K2Cd2PuTe4 (C2/m); r²SCAN+rVV10; magnetic moment 0.00 Bohr magnetons per atom
ZnAlF5 (Immm), n-type conduction; r²SCAN with spin–orbit coupling; maximum PF/τ at 300 K 3.1 ×10¹⁰ W/(m K² s); maximum PF/τ at 600 K 8.7 ×10¹⁰ W/(m K² s); maximum PF/τ at 900 K 16 ×10¹⁰ W/(m K² s)
wurtzstannite Cu2MnGeS4; r²SCAN; formation energy per atom -0.59 eV atom⁻¹
Ba6BiPo2I3 (C2/m); r²SCAN+rVV10; mean net atomic charge of Ba from Bader analysis 1.28 e; mean net atomic charge of Bi from Bader analysis -1.88 e; mean net atomic charge of Po from Bader analysis -1.46 e; mean net atomic charge of I from Bader analysis -0.95 e
ordered AlP0.75As0.25 (R3m), at a pressure of 8 GPa; r²SCAN; cell length a 3.804 Å; c lattice constant 37.28 Å; ρ 2.940 g/cc; mean nearest-neighbour distance 2.318 Å; shortest As–neighbor distance in the first coordination shell 2.359 Å; d_max from As to its first coordination shell 2.385 Å
CaRh2Ge2 (I4/mmm); r²SCAN; absorption cross section per particle volume (C_abs/V) for a small sphere immersed in water, 400 to 700 nm 18 μm²/μm³; absorption cross section per particle volume (C_abs/V) for a small sphere immersed in water, 700 to 1350 nm 6.5 μm²/μm³
PbGdAgS3 (C2/m); r²SCAN shifted to the HSE06 gap; long-wavelength limit of the optical refractive index n_∞ 2.83; high-frequency relative permittivity 8.03; refractive index at 589 nm 3.16; long-wavelength refractive-index anisotropy 0.165; 589 nm birefringence 0.334; E_onset (direct absorption, α = 1/μm) 2.30 eV
PtSn on In2AsP(001); r²SCAN; interfacial energy 0.87 J/m^2
Sr3Pd4Bi4 (Immm); r²SCAN+rVV10; n(Pd 4d) per atom summed over filled states 9.5; barycentre of the filled part of the Pd 4d band referenced to the Fermi energy -2.86 eV; n(Bi 6s) per atom summed over filled states 1.7; barycentre of the filled part of the Bi 6s band referenced to the Fermi energy -11.24 eV; n(Bi 6p) per atom summed over filled states 3.9; barycentre of the filled part of the Bi 6p band referenced to the Fermi energy -2.75 eV
Im-3m Cr(100) on P4/nmm InBi(001); r²SCAN+rVV10; work of separation 1.66 J/m^2; minimum interfacial distance 2.76 Å; contact potential difference -0.73 eV
Cu2BeGeSe4 (I-42m); r²SCAN (remark: without scattering by electrons); a-axis lattice thermal conductivity at 300 K (r2SCAN, phonon BTE) 9.01 W/m·K; component of the lattice thermal conductivity tensor along b at 300 K (DFT-r2SCAN, BTE) 9.01 W/m·K; c-axis lattice thermal conductivity at 300 K from the Boltzmann transport equation with r2SCAN 7.19 W/m·K; Tr(κ_L)/3 of the isotopically pure material at 300 K (BTE, r2SCAN functional) 8.55 W/m·K; lattice contribution to the thermal conductivity at 300 K, maximized over direction (Boltzmann equation, r2SCAN functional) 9.01 W/m·K
Co3OF5 (Pm); r²SCAN+U; n(Co 3d) per atom summed over filled states 7.0; band center ε_3d − E_VBM of occupied Co states -3.13 eV; n(O 2p) per atom summed over filled states 5.0; band center ε_2p − E_VBM of occupied O states -2.96 eV; n(F 2p) per atom summed over filled states 5.7; band center ε_2p − E_VBM of occupied F states -4.64 eV
protoenstatite (magnesium metasilicate); GW (G0W0@r²SCAN); calculated minimum direct band gap 8.31 eV; Z_VBM 0.81; CBM quasiparticle weight Z 0.87; vs experiment: MgSiO3 (enstatite, Pbca): band gap 8.8 eV (300 K, normal-incidence specular reflectance)
MnFe8 (I4/mmm); r²SCAN; G 59 GPa
NaCuHgSnSSe3 (P1); r²SCAN (remark: without LO-TO splitting); top zone-centre optical mode 317 cm-1
LaCrS3 (Pnma); r²SCAN and PBEsol+U; high-frequency relative permittivity 11.5; phonon contribution to the static permittivity 9.67; index of refraction 3.39; n_max − n_min 0.355; reflectance R (hν < E_g) 0.296; electronic part of the polarisability (α_el) 18.4 Å³ per formula unit
Tl2(IO3)3 (P-1); r²SCAN; nearest-neighbour I–O distance 1.80 Å; nearest-neighbour Tl–O distance 2.22 Å
Pu2AsO2 (P-3m1); r²SCAN; mean net atomic charge of Pu from Bader analysis 1.98 e; mean net atomic charge of As from Bader analysis -1.35 e; mean net atomic charge of O from Bader analysis -1.31 e
Zr2Ti2C3 (C2/m); r²SCAN; second-order elastic constant C46 -4.3 GPa
Cs2PbF5 (Immm); r²SCAN; Drude plasma frequency 1.52 eV; √⟨v_F²⟩ 3.94 ×10⁵ m/s; λ × ρ_0 83.4 ×10⁻¹⁶ Ω m²; minimum plasma frequency 0.06 eV; largest principal value of ω_p 2.64 eV; resistivity × MFP along the best axis 27.9 ×10⁻¹⁶ Ω m²
AgNCO (P2_1/m), +2% biaxial (001) strain at constant perpendicular cell length; r²SCAN+D3(BJ); lowest zone-center optical phonon frequency (negative if imaginary) 34.67 cm-1
Ca2CuZn2As3 (P6_3/mmc); r²SCAN; second-order elastic constant C11 153 GPa; second-order elastic constant C12 42.0 GPa; second-order elastic constant C13 31.0 GPa; second-order elastic constant C33 107 GPa; second-order elastic constant C44 33.2 GPa
C9H14CuF3O3S (P-1); r²SCAN+rVV10 shifted to the HSE06 gap; E_onset (direct absorption, α = 1/μm) 5.68 eV; calculated absorption edge offset above E_g 0.07 eV; E_onset (direct absorption, α = 10/μm) 5.72 eV; direct absorption coefficient at 589 nm 0.00 per μm; limiting efficiency of a 0.5-micrometre-thick solar cell based on the direct absorption spectrum 0.0 %
A15 V3Ge (Pm-3n); MS2; formation energy per atom -0.41 eV atom⁻¹; vs experiment: formation enthalpy -141.2 kJ/mol, or -0.3659 eV/atom (cubic, 298 K)